Simulation summary

orthorhombic CsSb (cesium monoantimonide) [P212121] was studied in r2SCAN+rVV10, where its hole mass (along a) equals 0.38 m_e, its hole mass (along b) equals 3.0 m_e and its hole mass (along c) equals 10 m_e.
triclinic Li2AgUBr8 [P-1] was studied in r2SCAN+U, where its electrons per atom (filled shells, Ag 4d) equals 9.9, its band centre from the valence band top (filled shells, Ag 4d) equals -1.97 eV, its electrons per atom (filled shells, U 6d) equals 2.5, its electrons per atom (filled shells, U 5f) equals 2.7, its band centre from the valence band top (filled shells, U 5f) equals -1.73 eV and its electrons per atom (filled shells, Br 4p) equals 5.3.